First-principles data

| crystal | system | functional | remark | result |
|---|---|---|---|---|
| Fm-3m NbN(100) on R3m InGaZnO4(11-20) | - | r2SCAN+rVV10 with HSE06 band edges | this method failed a lab check: a barrier's change between two metals on one substrate | electron barrier -0.13 eV; hole barrier 3.12 eV |
| Pmmn RuB2(110) on P-4m2 InGaP2(112) [zincblende (110)] | - | r2SCAN+rVV10 with HSE06 band edges | this method failed a lab check: a barrier's change between two metals on one substrate | electron barrier 0.65 eV; hole barrier 1.13 eV |
| interface between RuO2 and Si(100) | - | r2SCAN with HSE06 band edges | this method failed its lab check | electron barrier 0.57 eV; hole barrier 0.55 eV |
| TiNi on β-Ga2O3(001) | - | r2SCAN with HSE06 band edges | this method failed its lab check | electron barrier -0.01 eV; hole barrier 4.20 eV |
| 1L-SnS/TaS2 interface | - | r2SCAN+rVV10 with HSE06 band edges | this method failed a lab check: a barrier's change between two contacts, against spectra | electron barrier 1.90 eV; hole barrier 0.238 eV |
| P63/mmc NiAs(10-10) on P4/nmm LaCuOSe(100) | - | r2SCAN+rVV10 with HSE06 band edges | this method failed a lab check: a barrier's change between two metals on one substrate | electron barrier 1.92 eV; hole barrier 0.70 eV |
| La3Sn7 on GaSb(001) | - | r2SCAN with HSE06 band edges | this method failed its lab check | electron barrier 0.08 eV; hole barrier 0.46 eV |
| SrHfO3(001) (orthorhombic perovskite structure) covered by RuAl(110) | - | r2SCAN+rVV10 with HSE06 band edges | - | electron barrier 2.31 eV |
| ZnF2(110) (rutile structure) covered by K(110) | - | r2SCAN+rVV10 with HSE06 band edges | - | electron barrier 0.08 eV |
| monolayer GaTe on Pt(111) | - | r2SCAN+rVV10 with HSE06 band edges | this method failed a lab check: a barrier's change between two contacts, against spectra | electron barrier 0.946 eV; hole barrier 1.18 eV |
| Nb(110) on Y2O3(110) (bixbyite structure) | - | r2SCAN+rVV10 with HSE06 band edges | - | electron barrier 1.71 eV |
| half-Heusler VFeSb(110) contacted by fcc Pt(110) | - | r2SCAN+rVV10 with HSE06 band edges | this method failed a lab check: a barrier's change between two metals on one substrate | electron barrier 0.882 eV; hole barrier 0.563 eV |
| hexagonal perovskite Ba5Ta4O15(0001) contacted by tetragonal ZrH2(101) | - | r2SCAN+rVV10 with HSE06 band edges | this method failed a lab check: a barrier's change between two metals on one substrate | electron barrier 0.935 eV; hole barrier 3.41 eV |
| tetragonal BiOCl(001) contacted by rhombohedral Bi(0001) | - | r2SCAN+rVV10 with HSE06 band edges | this method failed a lab check: a barrier's change between two metals on one substrate | electron barrier -0.135 eV; hole barrier 3.50 eV |
| interface between Nb3Ge and c-BN(110) | - | r2SCAN with HSE06 band edges | this method failed its lab check | electron barrier 2.82 eV; hole barrier 2.97 eV |
| Sc2O3(110) (bixbyite structure) covered by Nb(110) | - | r2SCAN+rVV10 with HSE06 band edges | - | electron barrier 1.53 eV |
| interface between Mo and α-Ga2O3(0001) | - | r2SCAN with HSE06 band edges | this method failed its lab check | electron barrier -0.17 eV; hole barrier 4.80 eV |
| In(101) on HfO2(001) (tetragonal zirconia structure) | - | r2SCAN+rVV10 with HSE06 band edges | - | electron barrier 1.32 eV |
| cubic ZnS(110) contacted by orthorhombic Zr3AlN(010) | - | r2SCAN+rVV10 with HSE06 band edges | this method failed a lab check: a barrier's change between two metals on one substrate | electron barrier 1.02 eV; hole barrier 2.38 eV |
| cubic Ba2MgWO6(111) contacted by α-Al(111), coincidence cell 2 | - | r2SCAN+rVV10 with HSE06 band edges | this method failed a lab check: a barrier's change between two metals on one substrate | electron barrier 0.274 eV; hole barrier 4.02 eV |
| orthorhombic Si2N2O(110) contacted by orthorhombic CuTe(001) | - | r2SCAN+rVV10 with HSE06 band edges | this method failed a lab check: a barrier's change between two metals on one substrate | electron barrier 4.39 eV; hole barrier 2.26 eV |
| Si(111)/NiSi(100) heterointerface with Te atoms occupying Si sites | 1.3×10¹⁴ cm⁻² | r2SCAN meta-GGA | an idealized interface; this method failed its lab check | electron barrier 0.29 eV; hole barrier 0.48 eV |
| La-ended La2SiO5(010) (X1 oxyorthosilicate structure) covered by Pb(111) | - | r2SCAN+rVV10 with HSE06 band edges | - | electron barrier 2.43 eV |
| a-Al0.8Si0.2O0.36N0.83/InAlAs2 | - | r2SCAN with hybrid band edges | a learned potential made the glass; this method failed its lab check | electron barrier 1.475 eV; hole barrier 1.726 eV |